At the r2SCAN+rVV10 level, C7H8O in P2_1 shows a number of electrons in occupied 2p states per C atom of 2.9, a barycentre of the filled part of the C 2p band referenced to the valence band edge E_v of -4.34 eV, a number of electrons in occupied 1s states per H atom of 0.7, a barycentre of the filled part of the H 1s band referenced to the valence band edge E_v of -5.51 eV, a number of electrons in occupied 2p states per O atom of 4.8 and a barycentre of the filled part of the O 2p band referenced to the valence band edge E_v of -3.85 eV.
According to r2SCAN meta-GGA, Sc11Ag4Al9 in Cmmm has a number of electrons in occupied 3d states per Sc atom of 1.9, a centre of gravity of the occupied Sc 3d states with respect to the Fermi energy of -1.80 eV, a number of electrons in occupied 4d states per Ag atom of 9.7, a centre of gravity of the occupied Ag 4d states with respect to the Fermi energy of -5.98 eV, a number of electrons in occupied 3p states per Al atom of 2.5 and a centre of gravity of the occupied Al 3p states with respect to the Fermi energy of -2.54 eV.
According to r2SCAN meta-GGA, VPd14Zn in P4/mmm has a number of electrons in occupied 3d states per V atom of 3.6, a centre of gravity of the occupied V 3d states with respect to the Fermi energy of -2.10 eV, a number of electrons in occupied 4d states per Pd atom of 9.3, a centre of gravity of the occupied Pd 4d states with respect to the Fermi energy of -2.67 eV, a number of electrons in occupied 3d states per Zn atom of 10 and a centre of gravity of the occupied Zn 3d states with respect to the Fermi energy of -7.00 eV.
At the r2SCAN meta-GGA level, Zr2CuAl8 in P4/mmm shows a number of electrons in occupied 4d states per Zr atom of 3.5, a centre of gravity of the occupied Zr 4d states with respect to the Fermi energy of -2.77 eV, a number of electrons in occupied 3d states per Cu atom of 9.7, a centre of gravity of the occupied Cu 3d states with respect to the Fermi energy of -5.00 eV, a number of electrons in occupied 3p states per Al atom of 2.2 and a centre of gravity of the occupied Al 3p states with respect to the Fermi energy of -4.09 eV.
At the r2SCAN meta-GGA level, Ca2LaGe4 in Immm shows a number of electrons in occupied 4p states per Ge atom of 3.1 and a centre of gravity of the occupied Ge 4p states with respect to the Fermi energy of -2.97 eV.
According to r2SCAN meta-GGA, La4Ag3Au in Pmm2 has a number of electrons in occupied 5d states per La atom of 2.2, a centre of gravity of the occupied La 5d states with respect to the Fermi energy of -1.72 eV, a number of electrons in occupied 4f states per La atom of 0.1, a centre of gravity of the occupied La 4f states with respect to the Fermi energy of -1.78 eV, a number of electrons in occupied 4d states per Ag atom of 9.7 and a centre of gravity of the occupied Ag 4d states with respect to the Fermi energy of -5.27 eV.
According to r2SCAN+rVV10, BaCaBiBr in R-3m has a number of electrons in occupied 5p states per Ba atom of 6.0, a barycentre of the filled part of the Ba 5p band referenced to the valence band edge E_v of -13.12 eV, a number of electrons in occupied 6s states per Bi atom of 1.8, a barycentre of the filled part of the Bi 6s band referenced to the valence band edge E_v of -9.05 eV, a number of electrons in occupied 6p states per Bi atom of 5.0 and a barycentre of the filled part of the Bi 6p band referenced to the valence band edge E_v of -0.43 eV.
At the r2SCAN meta-GGA level, Fr3Li2F5 in Fmm2 shows a number of electrons in occupied 2p states per F atom of 5.8 and a barycentre of the filled part of the F 2p band referenced to the valence band edge E_v of -0.98 eV.
According to r2SCAN+rVV10, C30H44S4 in P-1 has a number of electrons in occupied 2p states per C atom of 3.2, a barycentre of the filled part of the C 2p band referenced to the valence band edge E_v of -5.22 eV, a number of electrons in occupied 1s states per H atom of 0.7, a barycentre of the filled part of the H 1s band referenced to the valence band edge E_v of -5.06 eV, a number of electrons in occupied 3p states per S atom of 3.9 and a barycentre of the filled part of the S 3p band referenced to the valence band edge E_v of -4.15 eV.
At the r2SCAN meta-GGA level, Hf5CuPb3 in P6_3/mcm shows a number of electrons in occupied 5d states per Hf atom of 3.1, a centre of gravity of the occupied Hf 5d states with respect to the Fermi energy of -1.85 eV, a number of electrons in occupied 3d states per Cu atom of 9.6, a centre of gravity of the occupied Cu 3d states with respect to the Fermi energy of -3.56 eV, a number of electrons in occupied 6s states per Pb atom of 1.4 and a centre of gravity of the occupied Pb 6s states with respect to the Fermi energy of -9.49 eV.
At the r2SCAN meta-GGA level, Bi2MnRhO8 in Cmmm shows a number of electrons in occupied 6s states per Bi atom of 1.2, a centre of gravity of the occupied Bi 6s states with respect to the Fermi energy of -9.81 eV, a number of electrons in occupied 6p states per Bi atom of 1.1, a centre of gravity of the occupied Bi 6p states with respect to the Fermi energy of -5.70 eV, a number of electrons in occupied 3d states per Mn atom of 4.8 and a centre of gravity of the occupied Mn 3d states with respect to the Fermi energy of -4.09 eV.
According to r2SCAN meta-GGA, Pd2AuSn4 in C2/m has a number of electrons in occupied 4d states per Pd atom of 9.3, a centre of gravity of the occupied Pd 4d states with respect to the Fermi energy of -3.54 eV, a number of electrons in occupied 5d states per Au atom of 9.6, a centre of gravity of the occupied Au 5d states with respect to the Fermi energy of -5.32 eV, a number of electrons in occupied 5s states per Sn atom of 1.6 and a centre of gravity of the occupied Sn 5s states with respect to the Fermi energy of -7.22 eV.